Calculated properties

compound & symmetry & case & functional & remark & result \\
\hline
As2 Na2 Th1 & P$\bar{3}$m1 & +2.4% biaxial strain in the (11-20) plane, other dimensions held & DFT-PBEsol & - & lowest optical phonon at the zone centre (negative if imaginary) 98.40 cm⁻¹ \\
non-crystalline Al–La–O–N (22.5 at.% Al, 19.2 at.% La, 50.2 at.% O and 8.2 at.% N) & - & - & r2SCAN+rVV10 & a learned potential made the glass & density 4.86 g/cm³ \\
La3 N1 Sn1 & Pm$\bar{3}$m & - & r2SCAN+rVV10 & - & electrons per atom (filled shells, Sn 5p) 2.9; band centre from the Fermi level (filled shells, Sn 5p) -2.03 eV; electrons per atom (filled shells, N 2p) 3.9; band centre from the Fermi level (filled shells, N 2p) -3.22 eV \\
Ag1 Ir3 Ni1 & Cm & - & rev-vdW-DF2 & - & density of states within about 0.2 eV of the Fermi level 1.253 states/eV per atom \\
Na3 O6 Sc1 Y2 & C2/m & - & DFT-r2SCAN & - & electron effective mass 1.10 electron masses \\
ordered Mg$_{0.5}$Zn$_{0.5}$O & Pna2$_{1}$ & - & DFT-HSE06 & - & electronic permittivity 3.17; lowest optical vibration at Γ 113 cm⁻¹; highest vibration at Γ, with the longitudinal shift 677 cm⁻¹ \\
Cu1 P3 Si2 & Imm2 & - & r2SCAN + spin-orbit coupling & The undoped crystal's own electrons and holes change the coefficient by 10 μV/K or more up to 10²⁰ per cm³ at 300 K, up to 10²⁰ at 600 K and up to 10²⁰ at 900 K, and the second set's often at heavier doping and lower temperature too. Those values, of which some even have their sign reversed, hang on the overlap, and on giving electrons and holes the same relaxation time. r2SCAN can close a real gap. HSE06 gives these bands a gap of 0.27 eV & undoped conductivity over relaxation time (a, 300 K) 17 ×10¹⁸ per Ω m s; undoped conductivity over relaxation time (a, 600 K) 32 ×10¹⁸ per Ω m s; undoped conductivity over relaxation time (a, 900 K) 47 ×10¹⁸ per Ω m s; undoped conductivity over relaxation time (b, 300 K) 2.2 ×10¹⁸ per Ω m s; undoped conductivity over relaxation time (b, 600 K) 3.5 ×10¹⁸ per Ω m s; undoped conductivity over relaxation time (b, 900 K) 5.0 ×10¹⁸ per Ω m s \\
Al2 Fe3 Mn1 V1 W1(0001) & R3m & no spin & DFT-r2SCAN & - & surface energy 3.74 J/m² \\
Zn2Ni3SbO8 & R-3m & - & r2SCAN+U & metallic, and in good metals electrons carry most of the heat & bulk over shear modulus 2.48; longitudinal sound speed 6.58 km/s; transverse sound speed 3.37 km/s; mean sound speed 3.77 km/s; Debye temperature 509 K; minimum lattice thermal conductivity 1.5 W/(m K) \\
Ag5Zn4 & I4/mmm & - & DFT-r2SCAN & - & resistivity at 300 K of a square wire 8 nm wide in r2SCAN, with any correction for spin-orbit coupling 15.0 μΩ cm; Drude lifetime of the electrons at 300 K in r2SCAN, with any correction for spin-orbit coupling 10.0 fs; phonon-limited resistivity at 77 K by Ziman's formula in r2SCAN, with any correction for spin-orbit coupling 1.33 μΩ cm; plasma energy in r2SCAN, with any correction for spin-orbit coupling 8.81 eV; rise of the phonon-limited resistivity with temperature at 300 K in r2SCAN, with any correction for spin-orbit coupling 0.344 % per K; ratio of the highest to the lowest resistivity by direction 1.07 \\
B1 C1 Ti2 & Cmcm & - & DFT-r2SCAN & - & interband ε2 (3 eV) 15; interband ε2 (5 eV) 9.5 \\
N3 Nb1 V1 Zr1 & Cm & - & DFT-PBEsol & - & phonon-limited resistivity at 300 K 35.6 μΩ cm \\
C1 Ge1 Si1 & P3m1 & - & GFN1-xTB (tight binding) & - & volume 15.4 Å³ per atom \\
Cu2Hg0.5Fe0.5GeS4 & I-42m & random alloy & DFT-r2SCAN & - & formation energy -0.42 eV per atom \\
lead squarate & I4$_{1}$/amd & - & DFT-r2SCAN & - & electron mass (in the ab plane) 2.3 m_e; electron mass (along c) 0.71 m_e \\
As2 Ba1 Fe4 P2 Sr1 & Amm2 & - & TPSS & doubtful: it includes the strain energy of another functional's geometry & energy of mixing from SrFe2PAs and BaFe2PAs in the I4mm structure 9.155 meV/atom \\